{"compound": "Ba3Pd2ScO9", "space_group": "P-3m1", "method": "r2SCAN", "resistivity times mean free path along worst axis [×10⁻¹⁶ Ω m²]": 56.7, "spin polarisation of current [%]": -99}
{"compound": "ZnSnP₁₄", "space_group": "Pnma, #62", "system": "electrons", "method": "HSE06", "Seebeck coefficient at 600 K (doping 1e+18 per cm³) [μV/K]": -693, "Seebeck coefficient at 600 K (doping 1e+19 per cm³) [μV/K]": -495, "Seebeck coefficient at 600 K (doping 1e+20 per cm³) [μV/K]": -297, "Seebeck coefficient at 600 K (doping 1e+21 per cm³) [μV/K]": -110}
{"compound": "FeCo₂PtN", "space_group": "P4/mmm, #123", "system": "(001) biaxial strain, ε = +1%", "method": "PBEsol", "strain normal to the (001) plane [%]": -0.707}
{"compound": "HgNpCl₃", "space_group": "P1̄, #2", "method": "HSE06", "calculated least direct gap [eV]": 2.92}
{"compound": "Ag3MnSc3S8", "space_group": "R-3m", "method": "r2SCAN", "elastic constant (C11) [GPa]": 127, "elastic constant (C12) [GPa]": 43.6, "elastic constant (C13) [GPa]": 48.4, "elastic constant (C33) [GPa]": 90.9, "elastic constant (C44) [GPa]": 2.9, "elastic constant (C14) [GPa]": -1.9}
{"compound": "LaPd₆Ge₄", "space_group": "P6̄m2, #187", "method": "r2SCAN", "reflectance (450 nm) [%]": 47, "reflectance (550 nm) [%]": 50, "reflectance (633 nm) [%]": 50, "reflectance (650 nm) [%]": 51}
{"compound": "CuF₂ (cupric fluoride)", "space_group": "Cmmm, #65", "method": "r2SCAN+U", "energy of formation [eV per atom]": -1.77, "experiment": "CuF2 (P21/c): formation enthalpy = -531 kJ/mol, or -1.83 eV/atom (298 K)"}
{"compound": "NaAlTe2", "space_group": "I4/mcm", "method": "r2SCAN", "density [g/cm³]": 4.31, "energy above competing phases [meV/atom]": 12, "cohesive energy [eV/atom]": 3.13}
{"compound": "SnGe₂SiO₈", "space_group": "C2/m, #12", "method": "LDA", "lowest optical phonon at the zone centre (negative if imaginary) [cm⁻¹]": 155.4}
{"compound": "nowackiite (Cu₆Zn₃As₄S₁₂)", "system": "nitrogen substituting for sulfur (N_S), 9b lattice site, (x, y, z) = (0.11, 0.36, 0.74), growth limit where this defect forms most easily", "method": "r2SCAN with HSE06 band edges", "formation energy with Fermi level in mid gap [eV]": 2.17}
{"compound": "K₃SiTe₃", "space_group": "C2/m, #12", "method": "r2SCAN+rVV10 and r2SCAN", "electron Frohlich coupling": 1.99, "electron polaron binding [meV]": 34, "electron polaron mass [m_e]": 0.81, "hole Frohlich coupling": 2.60, "hole polaron binding [meV]": 45, "hole polaron mass [m_e]": 1.6}
{"compound": "TiV₂Fe", "space_group": "Immm, #71", "method": "r2SCAN", "colour CIELAB (L*)": 83, "colour CIELAB (a*)": -1, "colour CIELAB (b*)": 3, "colour CIELAB (C*)": 3}
{"compound": "Ti₃SiN", "space_group": "Cmcm, #63", "system": "neutral missing silicon atom (V_Si), under silicon-rich conditions", "method": "r2SCAN", "defect formation energy [eV]": 3.41}
{"compound": "NaHg2GaCl4", "space_group": "P1", "method": "r2SCAN+rVV10", "volume [Å³ per atom]": 27.8}
{"compound": "CdZn2Se3", "space_group": "Cc", "method": "r2SCAN+rVV10 and r2SCAN", "remark": "signs depend on the cell's orientation", "piezoelectric stress coefficient (e31) [C/m²]": -0.07, "piezoelectric stress coefficient (e32) [C/m²]": -0.06, "piezoelectric stress coefficient (e33) [C/m²]": 0.15, "piezoelectric stress coefficient (e35) [C/m²]": 0.00}
{"compound": "CaSc₂SnO₆", "space_group": "R3, #146", "method": "SevenNet-0 (machine-learned potential)", "energy of formation [eV per atom]": -2.91}
{"compound": "NbGe₂ (niobium digermanide)", "space_group": "P3₂12, #153", "system": "tungsten substituting for niobium (W_Nb), 1-in-9 replacement", "method": "r2SCAN", "density of states within about 0.4 eV of the Fermi level [states/eV per atom]": 0.330}
{"compound": "PtO₂N₂", "space_group": "R3̄m, #166", "system": "chlorine substituting for oxygen (Cl_O)", "method": "HSE06", "transition level above valence band (+1/0) [eV]": 1.63, "transition level below conduction band (+1/0) [eV]": 1.72}
{"compound": "rock-salt quicklime", "method": "r2SCAN", "highest polar longitudinal frequency [cm-1]": 566, "experiment": "zone-centre LO phonon = 585 cm⁻¹"}
{"compound": "CdMnI₄", "space_group": "C2/m, #12", "method": "r2SCAN+U+rVV10", "hole density of states mass [m_e]": 2.1, "effective density of valence states at 300 K [per cm³]": 7.5e+19, "distance to the next valence band of its spin [eV]": 0.09}
{"compound": "As2Se2S", "space_group": "C2/m", "system": "at 300 K", "method": "r2SCAN+rVV10", "lattice thermal conductivity [W/(m K)]": 1.4, "isotopically pure lattice thermal conductivity [W/(m K)]": 1.4, "lattice thermal conductivity in 100 nm grains [W/(m K)]": 1.2, "lattice thermal diffusivity [mm²/s]": 0.83, "isochoric heat capacity [MJ/(m³ K)]": 1.65, "heat capacity weighted anharmonic linewidth percent of frequency": 6.2}
{"compound": "Hf₅Au", "space_group": "Cmmm, #65", "method": "HSE06", "remark": "without LO-TO splitting", "top optical phonon [cm⁻¹]": 155}
{"compound": "BaSrIn₂Al₂Te₈", "space_group": "P422, #89", "method": "r2SCAN", "elastic constant C33 [GPa]": 59.05, "elastic constant C44 [GPa]": 12.33, "Poisson's ratio (Hill average)": 0.256, "longitudinal speed of sound in a polycrystal [km/s]": 2.894, "transverse speed of sound in a polycrystal [km/s]": 1.657, "elastic Debye temperature [K]": 164.5}
{"compound": "HfO₂(110) (Pca2₁)/SrZrN₂(101̄4) (R3̄m)", "method": "r2SCAN+rVV10", "work of separation [J/m²]": 2.10, "shortest distance across [Å]": 2.10, "interface dipole [eV]": 1.30}
{"compound": "C₁₆H₁₀F₁₀KNO", "space_group": "P1̄, #2", "method": "HSE06", "calculated band gap [eV]": 3.57}
{"compound": "Tb₃Au₅Zn", "space_group": "Cmcm, #63", "method": "r2SCAN", "states at Fermi level with spin-orbit coupling [per eV per atom]": 0.56}
{"compound": "YHf₂N₃", "space_group": "Immm, #71", "method": "r2SCAN", "elastic constant (C11) [GPa]": 464, "elastic constant (C12) [GPa]": 105, "elastic constant (C13) [GPa]": 162, "elastic constant (C22) [GPa]": 500, "elastic constant (C23) [GPa]": 103, "elastic constant (C33) [GPa]": 465}
{"compound": "Rb4Dy3ScSe8", "space_group": "R-3m", "method": "HSE06", "remark": "4f levels left out", "calculated band gap [eV]": 2.54}
{"compound": "CsIn₃Cl₈", "space_group": "P3̄m1, #164", "method": "r2SCAN+rVV10", "energy above hull [meV/atom]": 122, "cohesive energy [eV/atom]": 3.05, "density [g/cm³]": 2.56}
{"compound": "tetragonal dysprosium niobate", "system": "missing oxygen atom (V_O)", "method": "r2SCAN with HSE06 band edges", "remark": "further charges may be stable", "emission width at 300 K (hole capture at charge +1) [eV]": 0.67}
{"compound": "Ba₃Zn₂Sb₂As₂", "space_group": "C2/m, #12", "method": "r2SCAN+rVV10", "states at the Fermi level per eV per atom of its element (Ba 5d)": 0.079, "states at the Fermi level per eV per atom of its element (Zn 3d)": 0.002, "states at the Fermi level per eV per atom of its element (Sb 5s)": 0.016, "states at the Fermi level per eV per atom of its element (Sb 5p)": 0.19, "states at the Fermi level per eV per atom of its element (As 4s)": 0.002, "states at the Fermi level per eV per atom of its element (As 4p)": 0.024}
{"compound": "BaGeTeO₆", "space_group": "P312, #149", "system": "interstitial tellurium (Teᵢ), defect formation energy minimized over growth conditions", "method": "r2SCAN with HSE06 band edges", "formation energy with Fermi level at valence band top (charge +4) [eV]": -4.99, "formation energy with Fermi level at valence band top (charge +3) [eV]": -3.35, "formation energy with Fermi level at valence band top (charge +2) [eV]": -1.33, "formation energy with Fermi level at valence band top (charge +1) [eV]": 1.11, "formation energy with Fermi level at valence band top (charge 0) [eV]": 4.38}